Calculated properties

[GGA-PBEsol] NbRu5 in Cmmm: min. optical phonon freq. at Γ (imag. as negative) = 121.4 1/cm
[GGA-PBEsol] inverse spinel Cd2O4Sn in Imma, #74: min. optical phonon freq. at Γ (imag. as negative) = 57.97 1/cm, directionally averaged lattice thermal conductivity κL at 300 K = 8.240 W/(m·K), average lattice thermal conductivity of the isotopically pure crystal at 300 K = 8.361 W/(m·K)
[PET-OMat-S+D3(BJ) (machine-learned potential)] BrCl3Zn2 in Pmm2, #25: min. optical phonon freq. at Γ (imag. as negative) = 32.17 1/cm
[PET-OMat-S (machine-learned potential)] NbP2Ta in Pmm2, #25, biaxial ε∥ = +0.75%, (010) plane: min. optical phonon freq. at Γ (imag. as negative) = 78.83 1/cm
[GGA-PBEsol] Al2AsGa2Sb3 in P3m1, #156, biaxial ε∥ = +1%, (11-20) plane: min. optical phonon freq. at Γ (imag. as negative) = 38.48 1/cm
[PET-OMat-S (machine-learned potential)] In3Ga2P5 in R3m: min. optical phonon freq. at Γ (imag. as negative) = 41.12 1/cm, directionally averaged lattice thermal conductivity κL at 300 K = 30.80 W/(m·K), κ_lat ⊥ c at 300 K = 33.29 W/(m·K), average lattice thermal conductivity of the isotopically pure crystal at 300 K = 31.30 W/(m·K)
[r²SCAN] Ge5Si3 in R3m, #160, uniaxial [11-20] strain of -1.2%: min. optical phonon freq. at Γ (imag. as negative) = 62.24 1/cm
[DFT-LDA] TiSi in P4/mmm, on the lattice of TiAl: min. optical phonon freq. at Γ (imag. as negative) = 165.5 1/cm
[GGA-PBEsol] Al2AsGaP2 in P3m1, #156, at p = 0.5 GPa: min. optical phonon freq. at Γ (imag. as negative) = 65.92 1/cm, directionally averaged lattice thermal conductivity κL at 300 K = 38.64 W/(m·K), κ_lat ⊥ c at 300 K = 42.95 W/(m·K), κL along the c axis at 300 K = 30.02 W/(m·K), average lattice thermal conductivity of the isotopically pure crystal at 300 K = 39.18 W/(m·K)
[MEAM (force field)] Fe3Mn4Ni in P4/mmm, #123: min. optical phonon freq. at Γ (imag. as negative) = 103.2 1/cm
[HSE12] NbTiZn2 in P4/mmm, #123, [100] axis strained by +2%, remaining dimensions unchanged: min. optical phonon freq. at Γ (imag. as negative) = 158.1 1/cm
[DFT-LDA] AgCaSi2Zn in I-4m2, #119: min. optical phonon freq. at Γ (imag. as negative) = 79.76 1/cm